## Ir9In5B4 (P-62m)
r2SCAN meta-GGA results
real part of the dielectric function at 633 nm: 4.3
imaginary part of the dielectric function at 633 nm: 19

## Ni<sub>7</sub>GaSi<sub>2</sub> (I4/mmm)
r2SCAN meta-GGA results
real part of the dielectric function at 633 nm: -9.7
imaginary part of the dielectric function at 633 nm: 17

## GdPd<sub>2</sub>Si<sub>2</sub> (I4/mmm)
r2SCAN meta-GGA results
real part of the dielectric function at 633 nm: -5.3
imaginary part of the dielectric function at 633 nm: 12

## Nb<sub>4</sub>CoNi (P4/mcc)
r2SCAN meta-GGA results
real part of the dielectric function at 633 nm: -5.1
imaginary part of the dielectric function at 633 nm: 31

## V<sub>3</sub>Mo<sub>2</sub>Rh (P4/mmm)
r2SCAN meta-GGA results
real part of the dielectric function at 633 nm: -9.8
imaginary part of the dielectric function at 633 nm: 32

## LaMg<sub>2</sub>InSn (Cmcm)
r2SCAN meta-GGA results
real part of the dielectric function at 633 nm: -9.2
imaginary part of the dielectric function at 633 nm: 25

## Sc<sub>2</sub>MoNi<sub>9</sub> (P4/mmm)
r2SCAN meta-GGA results
real part of the dielectric function at 633 nm: 10
imaginary part of the dielectric function at 633 nm: 40

## NiTiSnSe<sub>3</sub> (P2<sub>1</sub>/m)
r2SCAN+rVV10 results
real part of the dielectric function at 633 nm: 9.0
imaginary part of the dielectric function at 633 nm: 12

## Ca2Pt4GeAs3 (P-4m2)
r2SCAN meta-GGA results
real part of the dielectric function at 633 nm: -5.8
imaginary part of the dielectric function at 633 nm: 12

## VCoB<sub>2</sub> (Pnma)
r2SCAN meta-GGA results
real part of the dielectric function at 633 nm: -0.74
imaginary part of the dielectric function at 633 nm: 22

## LaIr<sub>2</sub>Al<sub>2</sub> (P4/nmm)
r2SCAN meta-GGA results
real part of the dielectric function at 633 nm: 1.9
imaginary part of the dielectric function at 633 nm: 22

## CuAsF<sub>6</sub> (Fm-3m)
r2SCAN meta-GGA results
real part of the dielectric function at 633 nm: 0.47
imaginary part of the dielectric function at 633 nm: 4.4